With r²SCAN, we obtain for the Li-Pd-Sn compound LiPd₂Sn₂ (P3̄m1) an energy above hull of 0.0 meV/atom, a cohesive energy of 3.82 eV/atom, a states at Fermi level of 0.26 per eV per atom, an unenhanced Sommerfeld coefficient of 3.10 mJ/(mol K²), a density of 8.07 g/cm³ and a formation energy with spin-orbit coupling of -0.555 eV/atom.

Calculations on B2 AlSc with GGA-PBEsol yield a mean linear thermal expansion coefficient at 300 K of 12.82 10⁻⁶/K, a mean Grüneisen parameter at 300 K of 1.557, a heat capacity at constant pressure at 300 K of 46.58 J/(mol K) and an entropy at 298.15 K of 53.62 J/(mol K).

With GGA-PBEsol, we obtain for the V-Mo compound VMo₃ (Fm3̄m) a mean linear thermal expansion coefficient at 300 K of 5.148 10⁻⁶/K, a mean Grüneisen parameter at 300 K of 1.558, a heat capacity at constant pressure at 300 K of 93.28 J/(mol K) and an entropy at 298.15 K of 106.08 J/(mol K).

With PBEsol+DMFT, we obtain for gadolinium cobalt germanide (GdCo₂Ge₂) (I4/mmm) an electronic heat capacity coefficient γ of 9.160 mJ/(mol K²).

Calculations on YSi2NbO8 (I-4m2) with GGA-PBEsol yield a lowest optical phonon at the zone centre (negative if imaginary) of 109.1 cm⁻¹, a mean electronic relative permittivity of 4.502, a mean linear thermal expansion coefficient at 300 K of 2.840 10⁻⁶/K, a mean Grüneisen parameter at 300 K of 0.685, a heat capacity at constant pressure at 300 K of 203.3 J/(mol K) and an entropy at 298.15 K of 176.4 J/(mol K).

With PBEsol+DMFT, we obtain for the W-Ir-Rh compound W₂IrRh (P4/mmm) an electronic heat capacity coefficient γ of 4.236 mJ/(mol K²).

Calculations on the Fe-Pt-Al compound Fe₄PtAl₅ (P4/mmm) with PBEsol+DMFT yield an electronic heat capacity coefficient γ of 40.58 mJ/(mol K²).

Calculations on ilmenite-type TlSbO3 (R-3) with r2SCAN+rVV10 yield an isochoric heat capacity (50 K) of 29.5 J/(mol K), an isochoric heat capacity (100 K) of 49.5 J/(mol K), an isochoric heat capacity (200 K) of 79.0 J/(mol K), an isochoric heat capacity (298 K) of 97.0 J/(mol K), an isochoric heat capacity (600 K) of 116.0 J/(mol K) and an isochoric heat capacity (1000 K) of 121.5 J/(mol K).

With PBEsol+DMFT, we obtain for D022 niobium trialuminide (NbAl3) (I4/mmm) an electronic heat capacity coefficient γ of 1.652 mJ/(mol K²).

With r²SCAN, we obtain for the Hf-Zr-Bi compound HfZr₂Bi (I4̄) an energy above hull of 41 meV/atom, a cohesive energy of 5.28 eV/atom, a states at Fermi level of 0.55 per eV per atom, an unenhanced Sommerfeld coefficient of 5.24 mJ/(mol K²), a density of 9.94 g/cm³ and a formation energy with spin-orbit coupling of -0.249 eV/atom.

Calculations on cesium neptunium selenide (CsNp₂Se₆) (C2/m) with r2SCAN+rVV10 yield an energy above hull of 16 meV/atom, a cohesive energy of 4.38 eV/atom, a states at Fermi level of 0.35 per eV per atom, an unenhanced Sommerfeld coefficient of 7.47 mJ/(mol K²), a density of 6.45 g/cm³ and a formation energy with spin-orbit coupling of -1.370 eV/atom.

With r²SCAN, we obtain for AuGa₂ with 2/7 substitution of Au atoms by Pd and 4/14 substitution of Ga atoms by Zn a volume change on forming from the elements of 3.68 %, a heat of formation of -0.279 eV/atom and an energy above competing phases of 0.013 eV/atom.

With r²SCAN, we obtain for glassy Co₀.₄₇Fe₀.₃P₀.₂₃ (remark: a learned potential made the glass) a vibrational entropy at 300 K of 3.36 k_B per atom and a zero-point energy of 41.0 meV/atom.

With r2SCAN+rVV10, we obtain for amorphous Sb25Te75 (remark: a learned potential made the glass) a vibrational entropy at 300 K of 6.19 k_B per atom and a zero-point energy of 16.1 meV/atom.

With r2SCAN+rVV10, we obtain for cesium erbium iodide (Cs₃Er₂I₉) (P6₃/mmc) an isochoric heat capacity (50 K) of 255 J/(mol K), an isochoric heat capacity (100 K) of 316 J/(mol K), an isochoric heat capacity (200 K) of 340 J/(mol K), an isochoric heat capacity (298 K) of 344 J/(mol K), an isochoric heat capacity (600 K) of 349 J/(mol K) and an isochoric heat capacity (1000 K) of 349 J/(mol K).

Calculations on In₂GeSe (I4̄2d) with r2SCAN+rVV10 yield a vibrational entropy (50 K) of 29.6 J/(mol K), a vibrational entropy (100 K) of 69.2 J/(mol K), a vibrational entropy (200 K) of 126.8 J/(mol K), a vibrational entropy (298 K) of 164.0 J/(mol K), a vibrational entropy (600 K) of 232.0 J/(mol K) and a vibrational entropy (1000 K) of 282.8 J/(mol K).

Calculations on the La-Fe-Al compound La₆FeAl₂ (P6̄2m) with r²SCAN yield an energy above hull of 94 meV/atom, a cohesive energy of 4.07 eV/atom, a states at Fermi level of 0.67 per eV per atom, an unenhanced Sommerfeld coefficient of 14.13 mJ/(mol K²) and a density of 5.70 g/cm³.

Calculations on CrTeSe (C2/m) with r2SCAN+rVV10 yield an energy above hull of 107 meV/atom, a cohesive energy of 3.47 eV/atom, a states at Fermi level of 0.49 per eV per atom, an unenhanced Sommerfeld coefficient of 3.45 mJ/(mol K²), a density of 5.97 g/cm³ and a formation energy with spin-orbit coupling of -0.487 eV/atom.

Calculations on AlGe (Imm2) with r²SCAN yield an energy above hull of 70 meV/atom, a cohesive energy of 3.67 eV/atom, a states at Fermi level of 0.19 per eV per atom, an unenhanced Sommerfeld coefficient of 0.90 mJ/(mol K²) and a density of 3.82 g/cm³.

Calculations on TiNbIr2SiGe (P3m1) (1 + 1 superlattice) with PBEsol+DMFT yield an electronic heat capacity coefficient γ of 8.946 mJ/(mol K²).

With r²SCAN, we obtain for Co4Zn5 (I4/mmm) an energy above hull of 66 meV/atom, a cohesive energy of 2.92 eV/atom, a states at Fermi level of 0.42 per eV per atom, an unenhanced Sommerfeld coefficient of 9.00 mJ/(mol K²) and a density of 8.46 g/cm³.

With r2SCAN+U, we obtain for MnSc2VO6 (P1) an isochoric heat capacity (50 K) of 17 J/(mol K), an isochoric heat capacity (100 K) of 65 J/(mol K), an isochoric heat capacity (200 K) of 149 J/(mol K), an isochoric heat capacity (298 K) of 191 J/(mol K), an isochoric heat capacity (600 K) of 232 J/(mol K) and an isochoric heat capacity (1000 K) of 243 J/(mol K).

Calculations on BaSc2P2 (P-3m1) with r2SCAN+rVV10 yield an energy above hull of 97 meV/atom, a cohesive energy of 4.84 eV/atom, a states at Fermi level of 0.53 per eV per atom, an unenhanced Sommerfeld coefficient of 6.20 mJ/(mol K²) and a density of 3.73 g/cm³.

Calculations on the Zr-Ni-Ir compound Zr₂NiIr (P2₁/m) with r²SCAN yield an energy above hull of 0.0 meV/atom, a cohesive energy of 6.53 eV/atom, a states at Fermi level of 0.75 per eV per atom, an unenhanced Sommerfeld coefficient of 7.08 mJ/(mol K²), a density of 10.26 g/cm³ and a formation energy with spin-orbit coupling of -0.734 eV/atom.